DFT results

compound & symmetry & theory & remark & result \\
\hline
Cd$_{5}$Se$_{4}$Te & I4/mmm & PET-MAD-S 1.6 (machine-learned potential) & - & cell volume 481.6 Å³; number of formula units Z 2 \\
vanadium cobalt boride VCoB$_{2}$ & Pnma & r2SCAN & - & cell volume (Z = 4) 137.1 Å³ \\
lithium gadolinium niobium oxide Li$_{3}$GdNb$_{20}$O$_{32}$ & P1 & r2SCAN & - & cell volume (56 atoms) 737.5 Å³; volume per atom 13.17 Å³ \\
SnIn2S2Te2 & I-4m2 & PBE & - & cell volume 393.5 Å³; number of atoms in the cell 14 \\
Zr$_{3}$RuLi$_{2}$ intermetallic & P4/mmm & PBEsol & - & cell volume (Z = 1) 106.0 Å³; volume per atom 17.66 Å³ \\
CoWP & Pnma & PET-OMat-S (machine-learned potential) & - & cell volume (12 atoms) 146.8 Å³; volume per atom 12.23 Å³ \\
niobium nitride Nb$_{3}$N$_{2}$ & R$\bar{3}$m & PBE & - & cell volume (hexagonal axes, Z = 3) 188.6 Å³ \\
Pd$_{2}$Ni$_{2}$TiZr$_{2}$As$_{4}$ & Pm & r2SCAN & - & cell volume 183.3 Å³; number of formula units Z 1 \\
Mg2SnPb3As4 & Pm & MACE-MPA-0 (machine-learned potential) & - & cell volume 265.7 Å³; number of atoms in the cell 10; volume per atom 26.57 Å³ \\
WMoSn & I4/mmm & CHGNet 0.3.0 (machine-learned potential) & doubtful: it relaxed to a cell whose proportions differ from the given one's by over 8% & cell volume 237.3 Å³; number of formula units Z 4 \\
indium gallium nitride In$_{5}$Ga$_{2}$N$_{7}$ & I$\bar{4}$m2 & r2SCAN & - & cell volume 400.3 Å³; number of formula units Z 2 \\
zirconium germanate (ZrGeO$_{4}$) & I4$_{1}$/a & r²SCAN+rVV10 & - & cell volume (24 atoms) 249.8 Å³ \\
aluminum indium gallium nitride Al$_{2}$InGaN$_{4}$ & Cm & PBEsol & doubtful: it relaxed to a cell whose proportions differ from the given one's by over 8% & cell volume 379.5 Å³; number of formula units Z 4 \\
Mg$_{4}$Ag$_{15}$Sn intermetallic & P4/mmm & r2SCAN & - & cell volume (Z = 1) 354.6 Å³ \\
PbHg2SSe2 & Cmc21 & r2SCAN & - & cell volume 748.9 Å³; number of atoms in the cell 24; volume per atom 31.21 Å³ \\
K3VO3S & P21/m & r2SCAN & - & cell volume (16 atoms) 330.7 Å³; volume per atom 20.67 Å³ \\
WIr2 & C2/m & HSE06 & - & cell volume (Z = 4) 173.9 Å³; volume per atom 14.49 Å³ \\
Mg2CdTe3 & Cmc21 & PBEsol & - & cell volume (24 atoms) 807.4 Å³ \\
BaCa2PbCl8 & P2/m & r²SCAN+rVV10 & - & cell volume 367.6 Å³; number of atoms in the cell 12 \\
cesium rubidium iridium oxide Cs$_{3}$Rb$_{2}$IrO$_{6}$ & C2/m & r2SCAN & - & cell volume (Z = 2) 493.0 Å³; volume per atom 20.54 Å³ \\
Nb2AuB2 & Cmmm & r²SCAN+SOC & - & cell volume 126.8 Å³; number of atoms in the cell 10; volume per atom 12.68 Å³ \\
Ga$_{3}$As$_{2}$Sb & P3m1 & r2SCAN & - & cell volume 297.4 Å³; number of formula units Z 2; volume per atom 24.78 Å³ \\
Li3SbS4 & Pmn21 & PBEsol & - & cell volume 343.8 Å³; number of formula units Z 2 \\
cobalt silver boride CoAgB$_{2}$ & Amm2 & PBEsol & - & cell volume 78.36 Å³; number of atoms in the cell 8; volume per atom 9.795 Å³ \\
ThGeTe & I4/mmm & r2SCAN & - & cell volume 329.3 Å³; number of formula units Z 4 \\
Rh$_{2}$CuSn intermetallic & P4/mmm & r2SCAN & - & cell volume 58.60 Å³; number of atoms in the cell 4; volume per atom 14.65 Å³ \\
Sc3RhCu2 & P-3m1 & SevenNet-l3i5 (machine-learned potential) & - & cell volume (12 atoms) 206.2 Å³ \\
MgAu$_{2}$Al intermetallic & P4/mmm & PBEsol & - & cell volume (Z = 1) 66.51 Å³ \\
indium aluminum gallium selenide In$_{2}$AlGaSe$_{6}$ & P1 & r2SCAN & - & cell volume 275.2 Å³; number of atoms in the cell 10 \\
indium aluminum nitride InAl$_{2}$N$_{3}$ & Cm & r²SCAN+rVV10 & - & cell volume (24 atoms) 287.3 Å³ \\
VHf$_{2}$Si$_{2}$Ge & Cmmm & N12 & - & cell volume 189.2 Å³; number of formula units Z 2; volume per atom 15.77 Å³ \\
Cu2Se & Pn-3m & Hartree-Fock & - & cell volume (Z = 2) 167.0 Å³ \\